Simulation summary

Within r2SCAN, SiO2 [Pnnm] is found to have an energy above the convex hull of 10 meV atom⁻¹, a crystal binding energy relative to isolated atoms of 6.46 eV per atom and a crystal density of 2.12 g/cc. Experiment gives SiO2 (phase not stated) a cohesive energy of 1861.3 kJ/mol (atomization enthalpy from thermochemical formation enthalpies) and a density of 2.65 g/cm³ (crystalline).